Formula & Space group & Method & Result \\
\hline
pyrochlore Lu2Ti2O7 & - & r2SCAN meta-GGA & volume of the unit cell (Z = 8) 988.2 Å³ \\
InTiAsO6 & P-31c & r2SCAN meta-GGA & volume of the unit cell (18 atoms) 194.9 Å³ \\
CeAgAs2 & P4/nmm & r2SCAN meta-GGA & volume of the unit cell 173.4 Å³; number of atoms in the cell 8 \\
ordered ScSe0.25S0.75 & Cmmm & DFT-LDA & volume of the unit cell 275.2 Å³; number of atoms in the cell 16 \\
hafnium molybdenum tungsten silicide Hf4MoWSi4 & P4/m & OFR2 & volume of the unit cell 163.2 Å³; number of formula units Z 1 \\
Sc6InBAl4N12 & Cm & PET-OMAD-S+D3(BJ) (machine-learned potential) & volume of the unit cell (Z = 2) 571.7 Å³; volume per atom 11.91 Å³ \\
tin telluride Sn5Te6 & C2/m & r2SCAN meta-GGA & volume of the unit cell (22 atoms) 725.6 Å³; volume per atom 32.98 Å³ \\
Tl2VClF5 & I4mm & r2SCAN meta-GGA & volume of the unit cell 336.8 Å³; number of atoms in the cell 18 \\
intermetallic NbSn2Bi & C2/m & r²SCAN+rVV10 & volume of the unit cell 4126 Å³; number of atoms in the cell 160; volume per atom 25.79 Å³ \\
Cu4GaVO8 & I-4m2 & DFT (PBEsol) & volume of the unit cell (28 atoms) 305.5 Å³ \\
aluminum tungsten oxide AlW2O6 & P-1 & r2SCAN meta-GGA & volume of the unit cell 371.9 Å³; number of atoms in the cell 36; volume per atom 10.33 Å³ \\
strontium iron oxide SrFeO3 & R-3m & r2SCAN meta-GGA & volume of the unit cell (hexagonal axes) 691.8 Å³; number of formula units Z 12; volume per atom 11.53 Å³ \\
TiCr2CN2 & P3m1 & PET-OMat-S (machine-learned potential) & volume of the unit cell 51.74 Å³; number of formula units Z 1 \\
magnesium oxide MgO & P42/mnm & MACE-MPA-0 (machine-learned potential) & volume of the unit cell 101.6 Å³; number of formula units Z 4 \\
Al3PAsSb & P3m1 & PET-MAD-S 1.6 (machine-learned potential) & volume of the unit cell 145.0 Å³; number of atoms in the cell 6 \\
ordered Mg0.5Zn0.5O & P3m1 & rigid-ion Morse (force field) & volume of the unit cell (4 atoms) 47.37 Å³ \\